First-principles data

## tetragonal LaRhGa3 [#107]
r2SCAN results
remark: without LO-TO splitting
highest zone-center phonon: 229 cm⁻¹

## tetragonal CuIr [#123]
PBEsol results
remark: without LO-TO splitting
highest zone-center phonon: 252 cm⁻¹

## TlBiS2 [R-3m]
PBEsol results
remark: without LO-TO splitting
highest zone-center phonon: 237 cm⁻¹

## rhombohedral CdGeN2 [#160]
PBEsol results
remark: without LO-TO splitting
highest zone-center phonon: 814 cm⁻¹

## tetragonal LaGaN2 [#122]
r2SCAN+rVV10 results
remark: without LO-TO splitting
highest zone-center phonon: 651 cm⁻¹

## monoclinic Ta3O6N [#9]
r2SCAN results
remark: without LO-TO splitting
highest zone-center phonon: 949 cm⁻¹

## orthorhombic NaLiWO4 [#74]
r2SCAN results
remark: without LO-TO splitting
highest zone-center phonon: 942 cm⁻¹

## 2H-AgCoO2 [P63/mmc]
PBEsol results
remark: without LO-TO splitting
highest zone-center phonon: 647 cm⁻¹